crystal & space group & functional & Seebeck coefficient α at 900 K without doping [uV/K] \\
\hline
In5AgSe4S4 & P-42m, tetragonal & HSE06+SOC & -439 \\